## PtSc2Si6 [Cmmm]
DFT-r2SCAN results
cell volume (18 atoms): 295.0 Å³

## InN3Sc2 [I4/mmm]
DFT (LDA) results
conventional cell volume: 136.9 Å³
number of atoms in the cell: 12
volume per atom: 11.41 Å³

## AsPZn [R3m]
DFT-r2SCAN results
unit cell volume (hexagonal axes, Z = 3): 158.3 Å³

## AgSr2Zn [Pm]
PET-MAD-S 1.6 (machine-learned potential) results
cell volume (4 atoms): 125.4 Å³
volume per atom: 31.35 Å³

## AcCuGa6 [P4/mmm]
DFT-r2SCAN results
unit-cell volume: 153.7 Å³
number of formula units Z: 1

## Al6As3NP2 [P3m1]
DFT (LDA) results
cell volume V (Z = 1): 232.1 Å³

## Mg2ZrAg [I4/mmm]
DFT-PBEsol results
volume of the conventional unit cell: 318.2 Å³
number of atoms in the cell: 16

## ClHTl2 [P4/mbm]
DFT-PBE results
conventional cell volume: 206.3 Å³
number of formula units Z: 2